{"compound": "disodium pentasulfide (Na2S5)", "space_group": "Pba2, orthorhombic", "method": "r2SCAN", "hole mass along the a-axis [m₀]": 1.6, "effective mass of holes in the c direction [m₀]": 2.1, "m*_h,b [m₀]": 4.6}
{"compound": "KFeCl2F", "space_group": "P4/mmm", "method": "r²SCAN+U", "F 2p electron count per atom (filled states)": 5.7, "normalized first moment of the occupied F 2p projected density of states about the VBM [eV]": -4.41}